{"compound": "O2RbSm", "space_group": "R-3m", "system": "native O interstitial (O_i)", "method": "r²SCAN with HSE06 band edges", "remark": "4f levels left out", "(+1/0) defect level above the top of the valence band [eV]": 0.72, "(+1/0) defect level below the bottom of the conduction band [eV]": 4.21, "(0/−2) defect level above the top of the valence band [eV]": 3.18, "(0/−2) defect level below the bottom of the conduction band [eV]": 1.75}
{"compound": "InAlP (In fraction 0.892)", "space_group": "F-43m", "system": "random mixed crystal", "method": "HSE", "computed band gap with SOC [eV]": 1.64, "computed bowing parameter b of the energy gap [eV]": 0.51}
{"compound": "AlSe2Tl", "space_group": "I4/mcm", "method": "HSE06 with spin–orbit coupling", "carrier concentration n = p in the undoped material at 600 K [per cm³]": 1.6e+16, "carrier concentration n = p in the undoped material at 900 K [per cm³]": 3.8e+17}
{"compound": "MgNiNpO6", "space_group": "C2/c", "method": "r²SCAN+U", "n(Ni 3d) per atom summed over filled states": 8.0, "occupied Ni 3d band centre relative to the VBM [eV]": -3.47, "n(Np 6d) per atom summed over filled states": 1.7, "occupied Np 6d band centre relative to the VBM [eV]": -4.10, "n(Np 5f) per atom summed over filled states": 3.5, "occupied Np 5f band centre relative to the VBM [eV]": -2.26}
{"compound": "Ir", "space_group": "R-3m", "method": "r²SCAN", "compression modulus [GPa]": 377, "expt.": "Ir (fcc, Fm-3m): bulk modulus 360 GPa (300 K, MgO pressure medium, to 35 GPa, XRD compression)"}
{"compound": "Ir2O6Sr", "space_group": "P-31m", "method": "GGA-PBEsol", "mean density of states in a window of roughly ±0.4 eV centred on EF [states/eV per atom]": 0.673, "DOS spin polarization near EF [%]": 5.69, "maximum local spin moment [Bohr magnetons]": 0.344}
{"compound": "Tm(SeO3)Cl", "space_group": "Pnma", "method": "HSE", "remark": "4f levels left out", "computed minimum vertical gap between the valence and conduction bands [eV]": 6.09}
{"compound": "ClMnS2Sb", "space_group": "C2/m", "method": "r²SCAN", "computed minimum vertical gap between the valence and conduction bands [eV]": 1.68, "computed band gap with SOC [eV]": 1.50}
{"compound": "Sc2InS4", "space_group": "I41/amd", "system": "O substituting for S, 1 in 16", "method": "WC", "remark": "doubtful: it includes the strain energy of another functional's geometry", "substitutional energy [eV]": -2.42}
{"compound": "Hf3Rh5", "space_group": "Pbam", "method": "r²SCAN", "modulus of rigidity (G) [GPa]": 72.3, "elastic modulus (E) [GPa]": 194, "Poisson ratio (ν)": 0.35, "density ρ [g/cc]": 13.5, "bulk modulus of elasticity [GPa]": 209, "elastic anisotropy index Aᵁ": 0.36}
{"compound": "Ni3Ti-type HfPd3", "method": "r²SCAN", "ρ(300 K) [micro-ohm cm]": 11.9}
{"compound": "Ca2Ga3Ni4Si", "space_group": "P-4m2", "method": "r²SCAN", "density ρ [g/cc]": 5.72}
{"compound": "HfNa3Se8Y3", "space_group": "R-3m", "method": "r²SCAN+rVV10", "E_f [eV per atom]": -1.89}
{"compound": "Nb2Pd6Pt", "space_group": "C2/m", "method": "r²SCAN", "volume-normalised absorption cross-section of a small spherical particle in water over 400–700 nm [μm²/μm³]": 9.1, "volume-normalised absorption cross-section of a small spherical particle in water over 700–1350 nm [μm²/μm³]": 3.7}
{"compound": "Au2CdSe3SiTe", "space_group": "Cm", "system": "under 0.5 GPa pressure", "method": "SevenNet-l3i5 (machine-learned potential)", "V/N [Å3/atom]": 27.6}
{"compound": "GaAsSb (Sb fraction 0.6875)/In0.1875Al0.6875Ga0.125As heterojunction, coherently strained to (001)-oriented In0.25Ga0.75As", "method": "HSE06 with spin–orbit coupling", "conduction-band offset (In0.1875Al0.6875Ga0.125As minus GaAs0.3125Sb0.6875) [eV]": 0.0609, "valence-band offset (GaAs0.3125Sb0.6875 minus In0.1875Al0.6875Ga0.125As) [eV]": 1.13, "computed bandgap of GaAs0.3125Sb0.6875 [eV]": 0.727, "computed bandgap of In0.1875Al0.6875Ga0.125As [eV]": 1.91}